Computed values

HSE12 run on FeSn₅ (I4/mcm, No. 140) finished: volume of the conventional unit cell (24 atoms) = 604.1 Å³, volume per atom = 25.17 Å³
GGA-PBEsol run on BiO₆Ta₂ (P4/mmm, No. 123) finished: volume of the conventional unit cell = 124.2 Å³, number of atoms in the cell = 9
GFN1-xTB (tight binding) run on tungsten trisulfide (Pm3̄m, No. 221) finished: volume of the conventional unit cell = 101.8 Å³, number of atoms in the cell = 4
r²SCAN run on Al₃Be₂Mn₂Rh₅Se₁₆ (P2/m, No. 10) finished: volume of the conventional unit cell = 562.8 Å³, number of atoms in the cell = 28, volume per atom = 20.10 Å³
HSE12 run on Cs2AgAuSe2 (P-6m2) finished: volume of the conventional unit cell (Z = 1) = 194.3 Å³
r²SCAN run on FeP₂Th (P4/nmm, No. 129) finished: volume of the conventional unit cell = 144.6 Å³, number of formula units Z = 2
r2SCAN+D4 run on Bi2O2Se (I4/mmm) finished: volume of the conventional unit cell = 183.9 Å³, number of atoms in the cell = 10, volume per atom = 18.39 Å³
r²SCAN run on Dy₂Ir₂Zn (Immm, No. 71) finished: volume of the conventional unit cell (10 atoms) = 197.2 Å³